DFT results

| Compound | Space group | Method | Remark | Pugh ratio (K/G) | Longitudinal elastic wave velocity (vl) [km/s] | Shear-wave speed cs [km/s] | vm [km/s] | T_Debye [K] | Minimum lattice contribution to the thermal conductivity [W/m·K] |
|---|---|---|---|---|---|---|---|---|---|
| Zr4RhAl | I422 | DFT-r2SCAN | metallic, and in good metals electrons carry most of the heat | 4.03 | 4.87 | 2.10 | 2.38 | 260 | 0.68 |
| Mn₂₄Fe₅ | Fmm2 | DFT-r2SCAN | metallic, and in good metals electrons carry most of the heat | 1.61 | 4.43 | 2.58 | 2.86 | 356 | 0.93 |